Simulation summary

formula  space group  case  theory  result
AgHg2BS4  Pmn2_1  substitutional P impurity at the S site  the study of a defect (r2SCAN, against HSE06's band edges)  mid-gap defect formation energy in the most favourable chemical-potential limit 1.18 eV
La2Ti2O7  P2_1  native O interstitial  the study of a defect (r2SCAN, against HSE06's band edges)  mid-gap defect formation energy in the most favourable chemical-potential limit 1.87 eV; ΔEf of the interstitial (EF at mid-gap, μ of the pure element) 0.77 eV